Calculated properties

At the PBEsol+DMFT level, BaRuIrAs2 in I-4m2 shows a largest lasting moment of a d shell in the paramagnet of 0.035 μB, a largest instantaneous moment of a d shell of 1.459 μB and a mass enhancement of the quasiparticles of 1.044.